{"compound": "Cs2AgAsSe4", "space_group": "P-1, #2", "method": "r2SCAN+rVV10", "energy above the hull (EAH) [meV/atom]": 4, "E_coh [eV/atom]": 3.06, "crystallographic density Dx [g/cm³]": 4.81}
{"compound": "Li2Ti3Pd2AgIn3", "space_group": "Imm2, #44", "system": "(110) slab", "method": "r2SCAN", "work function Φ [eV]": 3.40}
{"compound": "Rh2BeAl", "space_group": "P4/mmm, #123", "system": "(101) slab", "method": "r2SCAN", "work function Φ [eV]": 4.49}
{"compound": "MgSc2GeO6", "space_group": "P-3m1", "system": "+1.6% biaxial strain in the (0001) plane, other dimensions held", "method": "r2SCAN", "mean biaxial stress (tension positive) [GPa]": 4.571}
{"compound": "SrPdSb2", "space_group": "Cmcm", "method": "r2SCAN+rVV10", "density of states at the Fermi level [per eV per atom]": 0.36}
{"compound": "Ta4VFe3", "space_group": "Pmmm, #47", "method": "r2SCAN", "largest sphere-integrated spin magnetisation [Bohr magnetons]": 1.63}
{"compound": "Si3B22C4", "space_group": "P1, #1", "method": "HSE06", "calculated smallest direct gap [eV]": 2.55}
{"compound": "DyCu2Ge2", "space_group": "I4/mmm, #139", "method": "r2SCAN", "interband part of Im ε(ω) at a photon energy of 3 eV": 13, "interband part of Im ε(ω) at a photon energy of 5 eV": 10}
{"compound": "Fe5Al2", "space_group": "R-3m, #166", "method": "r2SCAN", "iron 3d occupation number per atom": 6.8, "DOS-weighted average of E − EF over occupied Fe 3d states [eV]": -2.52, "aluminum 3p occupation number per atom": 2.7, "DOS-weighted average of E − EF over occupied Al 3p states [eV]": -3.79}
{"compound": "GaP (110) covered by InBi", "method": "r2SCAN", "specific interface energy γi [J/m^2]": 0.59}
{"compound": "Sr7Re4O19", "space_group": "C2/m, #12", "method": "r2SCAN", "magnetization M [Bohr magnetons per atom]": 0.00}
{"compound": "Pb2GeI6", "space_group": "R-3m", "method": "r2SCAN shifted to the HSE06 gap + spin-orbit coupling", "calculated absorption onset energy minus bandgap [eV]": 0.07, "direct-transition absorption onset at α = 10 × 10⁴ cm⁻¹ [eV]": 2.80, "coefficient of direct absorption for 589 nm light [per μm]": 0.00, "theoretical maximum power conversion efficiency of a 0.5 μm thick solar cell from direct absorption [%]": 16.9}
{"compound": "Sn2TeS6", "space_group": "P-31m, #162", "method": "r2SCAN + spin-orbit coupling", "remark": "The undoped crystal's own electrons and holes change the coefficient by 10 μV/K or more up to 10¹⁸ per cm³ at 900 K, and the second set's often at heavier doping and lower temperature too. Those values hang on the gap, and on giving electrons and holes the same relaxation time. r2SCAN usually makes a gap too narrow. HSE06 gives these bands a gap of 1.36 eV", "S_undoped(600 K) [μV K⁻¹]": -246, "S_undoped(900 K) [μV K⁻¹]": -184}
{"compound": "CsTbSe4", "space_group": "P4/nbm", "method": "r2SCAN+rVV10", "remark": "4f levels left out", "energy above the hull (EAH) [meV/atom]": 0.0, "crystallographic density Dx [g/cm³]": 5.76}
{"compound": "Ba3Sr2Ca2", "space_group": "C2/m, #12", "method": "r2SCAN", "partial DOS of Ba 5d states at EF per eV and Ba atom": 0.36, "partial DOS of Sr 4d states at EF per eV and Sr atom": 0.24, "partial DOS of Ca 3d states at EF per eV and Ca atom": 0.16}
{"compound": "CaCdPH", "space_group": "P63mc, #186", "method": "r2SCAN + spin-orbit coupling", "hole-band spin splitting [meV]": 24, "conduction-electron spin splitting [meV]": 0.00, "spin-splitting coefficient αCB [eV Å]": 0.09}